We ran DFT (PBEsol) on V3Nb5 (P4/mmm) and found that its volume of the unit cell (Z = 1) is 126.7 Å³.

We ran PET-MAD-S 1.6 (machine-learned potential) on CsNaK2Cl4 (Amm2) and found that its volume of the unit cell is 526.1 Å³ and its number of formula units Z is 2.

We ran DFT (LDA) on L12 SnPt3 and found that its volume of the unit cell (Z = 1) is 63.02 Å³.

When CoNiB2 (Pmn21) is calculated with PET-OMat-S (machine-learned potential), the volume of the unit cell (8 atoms) is 63.08 Å³.

We ran DFT (r2SCAN) on Cr2VO5 (P-1) and found that its volume of the unit cell is 159.2 Å³ and its number of atoms in the cell is 16.

We ran DFT (r2SCAN) on Mn4FePt (Cmmm) and found that its volume of the unit cell (12 atoms) is 165.2 Å³ and its volume per atom is 13.77 Å³.

When LiGeS2 (R-3m) is calculated with r2SCAN+rVV10, the volume of the unit cell (hexagonal axes) is 200.9 Å³ and the number of atoms in the cell is 12.

We ran hybrid DFT (HSE06) on Sr3Sc2O6 (I4/mmm) and found that its volume of the unit cell (22 atoms) is 331.7 Å³ and its volume per atom is 15.08 Å³.

When CdSbS2Cl (Pnma) is calculated with DFT (r2SCAN), the volume of the unit cell is 478.4 Å³, the number of atoms in the cell is 20 and the volume per atom is 23.92 Å³.

When Lu7ThV5Re2OsB32 (Pm) is calculated with hybrid DFT (HSE06), the volume of the unit cell is 476.6 Å³, the number of atoms in the cell is 48 and the volume per atom is 9.930 Å³.

When TaAl (P-6m2) is calculated with EAM (force field) (remark: doubtful: it relaxed to a cell whose proportions differ from the given one's by over 8%), the volume of the unit cell is 35.13 Å³ and the number of formula units Z is 1.

When ordered Mg0.125Cd0.875Te2 (R-3) is calculated with r2SCAN+rVV10, the volume of the unit cell (hexagonal axes, 72 atoms) is 2204 Å³.